First-principles data

When the (011) surface of HoNi5Ga7 (space group Imm2) is calculated with RPA, on RPBE's structures, the adsorption energy of CO in the random phase approximation is -1.15 eV.
We ran RPA, on RPBE's structures on the TaPt₆Al(001) surface (space group P4/mmm, no. 123) and found that its adsorption energy of CO in the random phase approximation is -1.65 eV.
We ran RPA, on RPBE's structures on the Mn5Si3-type Zr₅Si₃(10-10) surface (space group P6₃/mcm, no. 193) and found that its adsorption energy of CO in the random phase approximation is -2.34 eV.